Computed values

Task: estimate the PBEsol result for Ga3In2P2Sb3 (I-4m2, no. 119).
Answer: cell volume V 544.1 Å³ and number of formula units Z 2

Task: estimate the LDA result for CoCuFe3Pd (P3m1, no. 156).
Answer: cell volume V 68.33 Å³, number of formula units Z 1 and volume per atom 11.39 Å³

Task: estimate the SevenNet-0 (machine-learned potential) result for Al2Se3 (R3, no. 146).
Answer: cell volume V (hexagonal axes, Z = 6) 765.5 Å³

Q: What does PBEsol give for AuNa3O (Pm-3m, no. 221)?
A: The cell volume V is 94.08 Å³, the number of formula units Z is 1 and the volume per atom is 18.82 Å³.